DFT results

monoclinic Au2Pd5O8 (P21/c) by r2SCAN meta-GGA -> cell volume per atom 13.3 Å^3/atom